At the EAM (force field) level, Au7Ag6 (space group R-3m) shows a unit cell volume (hexagonal axes, 39 atoms) of 694.5 Å³.

At the r²SCAN level, IrCo2 (space group P-6m2, hexagonal) (remark: not the ground state; doubtful) shows a unit cell volume (6 atoms) of 73.67 Å³.

According to GGA-PBEsol, Ta2O5 (space group Pmmn, orthorhombic) has a unit cell volume of 192.9 Å³ and a number of formula units Z of 2.

According to r²SCAN, SrCa2Sc4O9 (space group R32, rhombohedral) has a unit cell volume (hexagonal axes, 48 atoms) of 636.5 Å³.

At the SCAN+rVV10 level, ScSiS3 (space group P-31m, trigonal) shows a unit cell volume of 213.9 Å³, a number of atoms in the cell of 10 and a volume per atom of 21.39 Å³.

According to r²SCAN, Ca2Pd4Ge3As (space group P-4m2, tetragonal) has a unit cell volume of 190.0 Å³, a number of formula units Z of 1 and a volume per atom of 19.00 Å³.

According to r²SCAN, VRuIrSi3 (space group Pmm2) has a unit cell volume of 91.56 Å³ and a number of formula units Z of 1.

At the r2SCAN+rVV10 level, Sr2Si2Se5 (space group P2_1/c, monoclinic) shows a unit cell volume of 925.9 Å³ and a number of formula units Z of 4.

At the r²SCAN level, AlWTiHf2N5 (space group Imm2, orthorhombic) shows a unit cell volume of 205.3 Å³ and a number of formula units Z of 2.

According to GFN1-xTB (tight binding), ordered In0.5Ga1.5O3 (space group Cm, monoclinic) has a unit cell volume of 237.1 Å³ and a number of atoms in the cell of 20.

At the HSE level, BaLaPd2P2 (space group P-3m1) shows a unit cell volume of 135.5 Å³ and a number of formula units Z of 1.

At the r2SCAN+rVV10 level, C8H8O4W (space group Aea2, orthorhombic) shows a unit cell volume (84 atoms) of 934.1 Å³.

According to r²SCAN, CrOs3 (space group P6_3/mmc, hexagonal) has a unit cell volume (Z = 2) of 108.2 Å³.

At the GGA-PBEsol level, Ta2W9Mo (space group P-3m1, trigonal) shows a unit cell volume of 190.8 Å³ and a number of formula units Z of 1.

According to r2SCAN+rVV10, NdAlBi2 (space group Pm, monoclinic) has a unit cell volume (Z = 20) of 2389 Å³.

According to r2SCAN+U, LaFeMoO6 (space group P2_1/m, monoclinic) has a unit cell volume of 234.9 Å³ and a number of atoms in the cell of 18.

At the SevenNet-0 (machine-learned potential) level, Li3Co2AuO6 (space group C2/m) (remark: doubtful: it relaxed to a cell whose proportions differ from the given one's by over 8%) shows a unit cell volume (24 atoms) of 249.3 Å³ and a volume per atom of 10.39 Å³.

According to SevenNet-0 (machine-learned potential), YCd2InO5 (space group P6_3/mmc, hexagonal) has a unit cell volume (Z = 2) of 283.3 Å³.

According to r²SCAN, Mg2Zn4Se5Te (space group P3m1) has a unit cell volume of 299.2 Å³ and a number of atoms in the cell of 12.

At the r²SCAN level, Sr2RhZn (space group R3m, rhombohedral) shows a unit cell volume (hexagonal axes) of 390.1 Å³, a number of formula units Z of 3 and a volume per atom of 32.51 Å³.

At the HSE level, ordered CdS0.6Te0.4 (space group R3m, rhombohedral) shows a unit cell volume (hexagonal axes, 30 atoms) of 875.0 Å³ and a volume per atom of 29.17 Å³.

According to rVV10, Ti4P5 (space group I4/m, tetragonal) has a unit cell volume (18 atoms) of 306.4 Å³ and a volume per atom of 17.02 Å³.

According to r²SCAN, Ba4VN4 (space group P-1, triclinic) has a unit cell volume (Z = 2) of 410.8 Å³ and a volume per atom of 22.82 Å³.

At the SOGGA level, Cd5ZnS2Te4 (space group P3m1, trigonal) shows a unit cell volume of 353.7 Å³ and a number of atoms in the cell of 12.